Computed values

r2SCAN gives CdCu<sub>2</sub>GeTe<sub>2</sub>S<sub>2</sub> (space group C2) (T/K = 300) a lattice thermal conductivity (a) of 3.7 W/(m K), a lattice thermal conductivity (b) of 3.8 W/(m K) and a lattice thermal conductivity (c) of 3.8 W/(m K). LAK gives Au<sub>2</sub>Cu<sub>3</sub>Pd<sub>3</sub> (space group Cmmm) (ε<sub>biax</sub> = +2% in the (001) plane) a density of states within about 0.2 eV of the Fermi level of 0.369 states/eV per atom. r2SCAN+rVV10 gives VBa<sub>4</sub>N<sub>4</sub> (space group P-1) a density of 5.47 g/cm³, an energy above competing phases of 23 meV/atom and a cohesive energy of 4.77 eV/atom. PBEsol gives a slab cut parallel to the (001) plane of zirconia (about 8 Å thick, with sulfur in place of the outermost oxygen) a computed smallest direct gap of 1.669 eV. LDA gives LaCaSi4 (space group P6/mmm) a density of states within about 0.2 eV of the Fermi level of 0.488 states/eV per atom. r2SCAN predicts that Al<sub>33</sub>Ga<sub>2</sub>Au<sub>10</sub>N<sub>35</sub> (space group P3m1) has a density of 6.33 g/cm³, an energy above competing phases of 58 meV/atom, a cohesive energy of 5.40 eV/atom and a states at Fermi level of 0.05 per eV per atom. r2SCAN predicts that ErMn2Ge2 (space group I4/mmm) has a states at the Fermi level per eV per atom of its element (Er 5d) of 0.63, a states at the Fermi level per eV per atom of its element (Mn 3d) of 0.64, a states at the Fermi level per eV per atom of its element (Ge 4s) of 0.029 and a states at the Fermi level per eV per atom of its element (Ge 4p) of 0.18. r2SCAN gives W<sub>6</sub>Ta<sub>5</sub>Hf (space group Immm) a volume of 17.0 Å³/atom. rSCAN gives TiCdN<sub>2</sub> (space group Pna2<sub>1</sub>) (remark: doubtful: it includes the strain energy of another functional's geometry) a formation energy of -0.90 eV/atom. r2SCAN predicts that W<sub>3</sub>Nb<sub>4</sub> (space group Cm) has a unscreened plasma energy of free electrons of 6.74 eV, a least unscreened plasma energy over polarisations of 6.05 eV, a lowest plasmon of 14.35 eV, a plasmonic quality −ε1/ε2 at 633 nm of 0.13, a sunlight absorbed by an opaque piece of 33 % and a daylight through a 10 nm film of 19 %. r2SCAN gives InZn<sub>3</sub>Pd<sub>2</sub> (space group P6/mmm) a permittivity at 633 nm (ε1) of -2.9 and a permittivity at 633 nm (ε2) of 9.3. r2SCAN gives AlZr<sub>2</sub>C MAX phase (space group P6<sub>3</sub>/mmc) a shear modulus of 97.9 GPa, a Young's modulus of 235 GPa, a Poisson ratio of 0.20, a density of 5.29 g/cm³, a hydrostatic bulk modulus of 131 GPa and a universal anisotropy index of 0.02. As measured, AlZr2C (P63/mmc) has a density of 5.3 g/cm³ (theoretical density from lattice parameters). PBEsol predicts that ZnHf<sub>2</sub>N (space group R-3m) has an elastic constant C13 of 103.7 GPa, an elastic constant C33 of 231.7 GPa, an elastic constant C44 of 90.62 GPa, a Poisson's ratio (Hill average) of 0.261, a longitudinal speed of sound in a polycrystal of 4.732 km/s and a transverse speed of sound in a polycrystal of 2.692 km/s. r2SCAN gives Mg3TiPt4 (space group P4/mmm) a plasma frequency of 5.36 eV, a rms Fermi velocity of 6.70 ×10⁵ m/s, a resistivity times mean free path of 12.6 ×10⁻¹⁶ Ω m², a lowest plasma frequency of 4.73 eV, a highest plasma frequency of 6.43 eV and a resistivity times mean free path along best axis of 9.61 ×10⁻¹⁶ Ω m². r2SCAN gives GaRhRuY<sub>2</sub> (space group Imm2) a bulk modulus of 117 GPa. HSE06 gives ZnNiO2 (space group R-3m) a computed least direct gap of 3.37 eV. r2SCAN predicts that nickel trialuminide (space group Pnma) has a unscreened plasma energy of free electrons of 4.94 eV, a least unscreened plasma energy over polarisations of 4.66 eV, a lowest plasmon of 17.51 eV, a plasmonic quality −ε1/ε2 at 633 nm of 0.21, a sunlight absorbed by an opaque piece of 36 % and a daylight through a 10 nm film of 16 %. r2SCAN with spin–orbit coupling predicts that Na<sub>2</sub>OHF (space group P2<sub>1</sub>/m) has a valence spin splitting of 0.00 meV, a valence spin splitting coefficient α of 0.00 eV Å, a conduction spin splitting of 0.00 meV and a conduction spin splitting coefficient α of 0.00 eV Å. PBEsol predicts that Cd<sub>3</sub>BeMg<sub>2</sub>S<sub>6</sub> (space group P3m1) has a volume of 22.3 Å³/atom. BEEF-vdW predicts that Sr<sub>3</sub>PCl<sub>3</sub> (space group Pm-3m) has a lowest optical phonon at the zone centre (negative if imaginary) of 62.03 cm⁻¹. MACE-MPA-0+D3(BJ) (machine-learned potential) predicts that Ga3BP4 (space group P-4m2) (+2.25% biaxial strain in the (001) plane) has a lowest optical phonon at the zone centre (negative if imaginary) of 79.71 cm⁻¹. PBEsol gives Ca2Cu2Sn (space group Cmmm) (on the lattice of Y2Cu2Sn) a lowest optical phonon at the zone centre (negative if imaginary) of 91.77 cm⁻¹. PBEsol predicts that neutral antisite germanium on the zinc sublattice (GeZn) (5-fold site) in Ga<sub>4</sub>Zn<sub>3</sub>Sr<sub>2</sub>Ge (space group P-4m2) (30-atom host supercell, chemical potentials taken from the elemental phases) has a formation energy of -0.13 eV. r2SCAN+rVV10 gives the (010) surface of Ge3O4 (space group Pbam) (12.5 Å film) a surface ionization energy of 5.95 eV. r2SCAN predicts that RuZr<sub>2</sub> (space group P4/mmm) has a permittivity at 633 nm (ε1) of -1.2 and a permittivity at 633 nm (ε2) of 24. r2SCAN+U predicts that NbTi<sub>2</sub>Sr<sub>3</sub>O<sub>9</sub> (space group P-3m1) has a shear modulus of 111 GPa, a Young's modulus of 278 GPa, a Poisson ratio of 0.25, a density of 5.33 g/cm³, a hydrostatic bulk modulus of 186 GPa and a universal anisotropy index of 0.05. r2SCAN with HSE06 band edges predicts that hydrogen in an interstitial position (H<sub>i</sub>) in ordered Cd<sub>0.2</sub>Zn<sub>0.8</sub>Se (space group R3m) has a transition level above valence band (+1/-1) of 1.32 eV and a transition level below conduction band (+1/-1) of 0.58 eV. r2SCAN predicts that Ir2ZnIn (space group Fm-3m) has a computed band gap with spin-orbit coupling of 0.00 eV. r2SCAN+D3(BJ) predicts that Hf1 Te8 Ti2 Zr1 (space group P2/m, no. 10) (under uniaxial strain of -1.5% in the [100] direction) has a longest distance from Zr to its first shell of neighbours of 2.878 Å and a mean transverse strain of 0.323 %. r2SCAN predicts that Ga<sub>2</sub>CuIrBa (space group P4/mmm) (remark: metallic, and in good metals electrons carry most of the heat) has a bulk over shear modulus of 2.52, a longitudinal sound speed of 4.05 km/s, a transverse sound speed of 2.07 km/s, a mean sound speed of 2.31 km/s, a Debye temperature of 243 K and a minimum lattice thermal conductivity of 0.57 W/(m K). HSE06 with spin–orbit coupling predicts that NbTe4 (space group P4/mcc) has a undoped conductivity over relaxation time (300 K) of 120 ×10¹⁸ per Ω m s, a undoped conductivity over relaxation time (600 K) of 120 ×10¹⁸ per Ω m s and a undoped conductivity over relaxation time (900 K) of 120 ×10¹⁸ per Ω m s. r2SCAN and r2SCAN+rVV10 predicts that Zn<sub>4</sub>CdTe<sub>4</sub>Se (space group Imm2) has a largest Pockels coefficient of 4.40 pm/V, a largest n3r of 91.8 pm/V and a largest n3r over the permittivity along the field of 8.92 pm/V.